| compound | space group | functional | theoretical absorption edge offset above Eg [eV] | E_onset (direct absorption, α = 10/μm) [eV] | direct absorption coefficient at 589 nm [per μm] | ideal PCE at 0.5 μm absorber thickness (direct transitions only) [%] |
|---|---|---|---|---|---|---|
| Ag(O2)F2 | C2/m | r²SCAN+rVV10 shifted to the HSE06 gap | 0.23 | 2.97 | 0.00 | 11.0 |